{"compound": "Ba3AlP3", "space_group": "Cmce", "method": "r²SCAN+rVV10", "field gradient Vzz (Al) [×10²¹ V/m²]": 0.50, "field gradient's asymmetry (Al)": 0.37, "quadrupole coupling size (Al) [MHz]": 1.77, "highest NQR line (Al) [MHz]": 0.518}
{"compound": "PdSb2S4", "space_group": "P2_1/c", "method": "r²SCAN+rVV10", "field gradient Vzz (Sb) [×10²¹ V/m²]": -22.6, "field gradient's asymmetry (Sb)": 0.44, "quadrupole coupling size (Sb) [MHz]": 296, "highest NQR line (Sb) [MHz]": 85.8}
{"compound": "Ni2AuSn", "space_group": "Pmmn", "method": "r2SCAN meta-GGA", "field gradient Vzz (Ni) [×10²¹ V/m²]": -0.42, "field gradient's asymmetry (Ni)": 0.50, "quadrupole coupling size (Ni) [MHz]": 1.63, "highest NQR line (Ni) [MHz]": 0.848, "field gradient Vzz (Sn) [×10²¹ V/m²]": 1.47, "field gradient's asymmetry (Sn)": 0.42}
{"compound": "ZnGa2Te3Se", "space_group": "P1", "method": "r²SCAN+rVV10", "field gradient Vzz (Zn) [×10²¹ V/m²]": 0.62, "field gradient's asymmetry (Zn)": 0.49, "quadrupole coupling size (Zn) [MHz]": 1.84, "highest NQR line (Zn) [MHz]": 0.528, "field gradient Vzz (Se) [×10²¹ V/m²]": -19.8, "field gradient's asymmetry (Se)": 0.54}
{"compound": "Y3RuPd2", "space_group": "P4/mmm", "method": "r2SCAN meta-GGA", "field gradient Vzz (Ru) [×10²¹ V/m²]": 4.30, "field gradient's asymmetry (Ru)": 0.00, "quadrupole coupling size (Ru) [MHz]": 47.8, "highest NQR line (Ru) [MHz]": 14.3, "field gradient Vzz (Pd) [×10²¹ V/m²]": -1.73, "field gradient's asymmetry (Pd)": 0.00}
{"compound": "CuAg6Au12", "space_group": "R-3", "method": "r2SCAN meta-GGA", "field gradient Vzz (Cu) [×10²¹ V/m²]": 1.75, "field gradient's asymmetry (Cu)": 0.00, "quadrupole coupling size (Cu) [MHz]": 9.33, "highest NQR line (Cu) [MHz]": 4.67, "field gradient Vzz (Ag) [×10²¹ V/m²]": 1.43, "field gradient's asymmetry (Ag)": 0.75}
{"compound": "Sc4NiRh2Ga", "space_group": "R-3m", "method": "r2SCAN meta-GGA", "field gradient Vzz (Ni) [×10²¹ V/m²]": 0.60, "field gradient's asymmetry (Ni)": 0.00, "quadrupole coupling size (Ni) [MHz]": 2.34, "highest NQR line (Ni) [MHz]": 1.17, "field gradient Vzz (Rh) [×10²¹ V/m²]": -0.27, "field gradient's asymmetry (Rh)": 0.00}
{"compound": "Pd9Au2In", "space_group": "P4/mmm", "method": "r2SCAN meta-GGA", "field gradient Vzz (In) [×10²¹ V/m²]": -1.60, "field gradient's asymmetry (In)": 0.00, "quadrupole coupling size (In) [MHz]": 29.9, "highest NQR line (In) [MHz]": 4.98}
{"compound": "Sc2InSb", "space_group": "I-4m2", "method": "r2SCAN meta-GGA", "field gradient Vzz (In) [×10²¹ V/m²]": 18.4, "field gradient's asymmetry (In)": 0.00, "quadrupole coupling size (In) [MHz]": 343, "highest NQR line (In) [MHz]": 57.1, "field gradient Vzz (Sb) [×10²¹ V/m²]": 22.3, "field gradient's asymmetry (Sb)": 0.00}
{"compound": "Ni3Zn2Ga", "space_group": "P-3m1", "method": "r2SCAN meta-GGA", "field gradient Vzz (Zn) [×10²¹ V/m²]": -0.17, "field gradient's asymmetry (Zn)": 0.00, "quadrupole coupling size (Zn) [MHz]": 0.516, "highest NQR line (Zn) [MHz]": 0.155, "field gradient Vzz (Ga) [×10²¹ V/m²]": 0.75, "field gradient's asymmetry (Ga)": 0.00}
{"compound": "TlCoMnSe3", "space_group": "P2_1/m", "method": "r2SCAN meta-GGA", "field gradient Vzz (Tl) [×10²¹ V/m²]": -4.90, "field gradient's asymmetry (Tl)": 0.48, "field gradient Vzz (Co) [×10²¹ V/m²]": 3.62, "field gradient's asymmetry (Co)": 0.69, "quadrupole coupling size (Co) [MHz]": 36.7, "highest NQR line (Co) [MHz]": 7.47}
{"compound": "CaCr2F12", "space_group": "P-1", "method": "r²SCAN+U+rVV10", "field gradient Vzz (Ca) [×10²¹ V/m²]": -1.55, "field gradient's asymmetry (Ca)": 0.95, "quadrupole coupling size (Ca) [MHz]": 1.53, "highest NQR line (Ca) [MHz]": 0.297, "field gradient Vzz (Cr) [×10²¹ V/m²]": 10.2, "field gradient's asymmetry (Cr)": 0.64}